First-principles data

Calculations on Pd on Zr's site in amorphous ZrO2 with HSE06 (remark: this method failed its lab check; a learned potential made the glass) yield a site-to-site spread (1σ) of the (+1/0) transition level above the valence band maximum of 0.41 eV, a site-to-site spread (1σ) of the (0/-1) transition level above the valence band maximum of 0.62 eV, a site-to-site spread (1σ) of the (-1/-2) transition level above the valence band maximum of 0.54 eV, a site-to-site spread (1σ) of the (-2/-3) transition level above the valence band maximum of 0.22 eV, a site-to-site spread (1σ) of the (-3/-4) transition level above the valence band maximum of 0.46 eV and a site-to-site spread (1σ) of the (+1/-1) transition level above the valence band maximum of 0.15 eV. Calculations on a substitutional Ru impurity at the In site (Ru(In)) in glassy InGaZnO4 with HSE06 (remark: this method failed its lab check; a learned potential made the glass) yield a site-to-site spread (1σ) of the (+3/+2) transition level above the valence band maximum of 0.44 eV, a site-to-site spread (1σ) of the (+2/+1) transition level above the valence band maximum of 0.22 eV and a site-to-site spread (1σ) of the (+1/0) transition level above the valence band maximum of 0.12 eV.